Calculated properties

Compound	Space group	Functional	Result
monoclinic Hg3O2	Cc	r2SCAN+D4	unit cell volume 368.4 Å³; number of formula units Z 4
ZrTi3	Imm2	DFT-PBE	cell volume V 151.0 Å³; number of formula units Z 2
GeSi7	Amm2	DFT-r2SCAN	conventional cell volume 326.4 Å³; number of formula units Z 2
rhombohedral Ta2BaAs2O11	R-3m	PET-MAD-S 1.6 (machine-learned potential)	unit-cell volume (hexagonal axes) 745.2 Å³; number of atoms in the cell 48; volume per atom 15.52 Å³